First-principles data

Compound; Symmetry; Case; Theory; Remark; Result
Ba3Sc2F12 (barium scandium fluoride); P4/mbm; free carriers (electrons); r²SCAN + SOC; The electrons are so heavy that they may hop rather than move in bands, which the calculation assumes; "max. power factor/τ (T = 300 K) 3.3 ×10¹⁰ W/(m K² s); max. power factor/τ (T = 600 K) 3.4 ×10¹⁰ W/(m K² s); max. power factor/τ (T = 900 K) 2.9 ×10¹⁰ W/(m K² s)"
Bi2AsS2; C2/m; holes; r²SCAN + SOC; The undoped crystal's own electrons and holes change the coefficient by 10 μV/K or more up to 10¹⁹ per cm³ at 300 K, up to 10¹⁹ at 600 K and up to 10²⁰ at 900 K, and the second set's often at heavier doping and lower temperature too. Those values, of which some even have their sign reversed, hang on the gap, and on giving electrons and holes the same relaxation time. r2SCAN usually makes a gap too narrow. HSE06 gives these bands a gap of 0.12 eV; "max. power factor/τ (T = 300 K) 3.0 ×10¹⁰ W/(m K² s); max. power factor/τ (T = 600 K) 5.1 ×10¹⁰ W/(m K² s); max. power factor/τ (T = 900 K) 8.7 ×10¹⁰ W/(m K² s)"
HfTi2Ni4As4 (hafnium titanium nickel arsenide); Pm; p-type carriers; HSE06 + SOC; -; "max. power factor/τ (T = 300 K) 2.1 ×10¹⁰ W/(m K² s); max. power factor/τ (T = 600 K) 4.1 ×10¹⁰ W/(m K² s); max. power factor/τ (T = 900 K) 3.7 ×10¹⁰ W/(m K² s)"
Y4SnTe4 (yttrium tin telluride); C2/m; free carriers (electrons); HSE06 + SOC; -; "max. power factor/τ (T = 300 K) 4.9 ×10¹⁰ W/(m K² s); max. power factor/τ (T = 600 K) 17 ×10¹⁰ W/(m K² s); max. power factor/τ (T = 900 K) 32 ×10¹⁰ W/(m K² s)"
alpha-ruthenium tetraphosphide; P2_1/c; p-type carriers; r²SCAN + SOC; The undoped crystal's own electrons and holes change the coefficient by 10 μV/K or more up to 10¹⁹ per cm³ at 900 K, and the second set's often at heavier doping and lower temperature too. Those values hang on the gap, and on giving electrons and holes the same relaxation time. r2SCAN usually makes a gap too narrow. HSE06 gives these bands a gap of 1.49 eV; "max. power factor/τ (T = 300 K) 28 ×10¹⁰ W/(m K² s); max. power factor/τ (T = 600 K) 61 ×10¹⁰ W/(m K² s); max. power factor/τ (T = 900 K) 82 ×10¹⁰ W/(m K² s)"
Hg2CdS3; Cmc21; holes; HSE06 + SOC; -; highest power factor normalised by the relaxation time at room temperature with a Seebeck coefficient of magnitude no less than 100 microvolts per K 8.9 ×10¹⁰ W/(m K² s)
AgMg2AlTe4 (silver magnesium aluminum telluride); I-42m; free carriers (electrons); r²SCAN + SOC; -; "highest power factor normalised by the relaxation time at room temperature with a Seebeck coefficient of magnitude no less than 100 microvolts per K 1.6 ×10¹⁰ W/(m K² s); highest power factor normalised by the relaxation time at 600 K with a Seebeck coefficient of magnitude no less than 100 microvolts per K 37 ×10¹⁰ W/(m K² s)"
Ca3Cu2Zn2P4 (calcium copper zinc phosphide); P-3m1; p-type carriers; HSE06 + SOC; -; "max. power factor/τ (T = 300 K) 6.9 ×10¹⁰ W/(m K² s); max. power factor/τ (T = 600 K) 15 ×10¹⁰ W/(m K² s); max. power factor/τ (T = 900 K) 23 ×10¹⁰ W/(m K² s)"
SrNb2V2O11 (strontium niobium vanadium oxide); Cm; p-type carriers; r²SCAN + SOC; -; "max. power factor/τ (T = 300 K) 9.2 ×10¹⁰ W/(m K² s); max. power factor/τ (T = 600 K) 21 ×10¹⁰ W/(m K² s); max. power factor/τ (T = 900 K) 28 ×10¹⁰ W/(m K² s)"
LiSi (lithium monosilicide); I4_1/a; free carriers (electrons); r²SCAN + SOC; The undoped crystal's own electrons and holes change the coefficient by 10 μV/K or more up to 10¹⁹ per cm³ at 300 K, up to 10²⁰ at 600 K and up to 10²⁰ at 900 K, and the second set's often at heavier doping and lower temperature too. Those values hang on the gap, and on giving electrons and holes the same relaxation time. r2SCAN usually makes a gap too narrow. HSE06 gives these bands a gap of 0.23 eV; "max. power factor/τ (T = 300 K) 16 ×10¹⁰ W/(m K² s); max. power factor/τ (T = 600 K) 44 ×10¹⁰ W/(m K² s); max. power factor/τ (T = 900 K) 70 ×10¹⁰ W/(m K² s)"
Ca2ZnO3 (calcium zinc oxide); Immm; p-type carriers; r²SCAN + SOC; -; "max. power factor/τ (T = 300 K) 58 ×10¹⁰ W/(m K² s); max. power factor/τ (T = 600 K) 80 ×10¹⁰ W/(m K² s); max. power factor/τ (T = 900 K) 83 ×10¹⁰ W/(m K² s)"